First-principles data

Within DFT (r2SCAN), Mo6Nb (R-3m) is found to have a cell length a of 4.483 Å, a c-axis lattice parameter of 19.21 Å, a D_calc of 9.961 g/cc and an average nearest-neighbor distance of 2.718 Å.
Within r²SCAN+rVV10, In(101)/monolayer MoSi2N4 is found to have an unrelaxed work of separation W_sep of 0.312 J/m2, a height of the monolayer above the substrate surface of 3.54 Å, a work function Φ of the contact of 3.93 eV and a vacuum level shift on adding the 2D layer of -0.248 eV.
Within DFT-PBEsol, Au3V (Pm-3m) (constrained to the VPt3 lattice) is found to have a total magnetic moment per atom of 0.9 Bohr magnetons per atom.
Within DFT (r2SCAN), NiPt2Si (Fmmm) is found to have a formation enthalpy of -0.5 eV/atom.
Within DD-RSH-CAM, an O vacancy (V_O) in Sr3O5C (I4/mcm) (Wyckoff position 16l (0.12, 0.62, 0.33)) is found to have a (2+/0) defect level above the top of the valence band of 4.79 eV, a (2+/0) defect level below the bottom of the conduction band of 3.58 eV, a (0/-) defect level above the top of the valence band of 7.03 eV, a (0/-) defect level below the bottom of the conduction band of 1.34 eV, a (-/2-) defect level above the top of the valence band of 7.79 eV and a (-/2-) defect level below the bottom of the conduction band of 0.59 eV.
Al2Sc5 (R-3m) was studied in DFT (r2SCAN), where its average partial charge on scandium by Bader partitioning equals 0.89 e and its average partial charge on aluminum by Bader partitioning equals -2.23 e.
Cd on Te's site in MgCd3Te4 (P-43m) was studied in r²SCAN+rVV10 with HSE06 band edges (remark: further charges may be stable), where its unpaired-spin count for q = +2 equals 0.00, its unpaired-spin count for q = 0 equals 0.00 and its unpaired-spin count for q = -1 equals 1.
Within hybrid DFT (HSE06), SmKF4 (Pnma) (remark: 4f levels left out) is found to have a computed minimum direct band gap of 9.61 eV.